monoclinic lanthanum indium germanide (La₄InGe) [P2₁/m] by r²SCAN -> states at the Fermi level 0.62 per eV per atom
YScAu2Ga2 [P-3m1] by r²SCAN -> states at the Fermi level 0.33 per eV per atom
hexagonal scandium gold tin nitride (Sc₄AuSnN₂) [P6̄m2] by r²SCAN -> states at the Fermi level 0.36 per eV per atom
tetragonal thorium cobalt silicide (ThCoSi₃) [I4mm] by r²SCAN -> states at the Fermi level 0.31 per eV per atom
tetragonal palladium gallium antimonide (Pd₅GaSb) [P4/mmm] by r²SCAN -> states at the Fermi level 0.15 per eV per atom
orthorhombic Sc-Ga-Al compound Sc₄Ga₃Al [Pmm2] by r²SCAN -> states at the Fermi level 0.70 per eV per atom
CeRh2Ge2 [I4/mmm] by r²SCAN -> states at the Fermi level 0.76 per eV per atom
monoclinic indium vanadium oxide (InVO₂) [C2/m] by r2SCAN+U -> states at the Fermi level 0.055 per eV per atom
orthorhombic lead chloride (PbCl₃) [Pmmn] by r2SCAN+rVV10 -> states at the Fermi level 0.11 per eV per atom
Sr8CoMn2N8 [C2/m] by r²SCAN -> states at the Fermi level 0.22 per eV per atom
tetragonal Ti-Rh-Ga compound Ti₅Rh₄Ga [P4/mmm] by r²SCAN -> states at the Fermi level 1.05 per eV per atom
CaLa2MgRu [P4/mmm] by r²SCAN -> states at the Fermi level 0.73 per eV per atom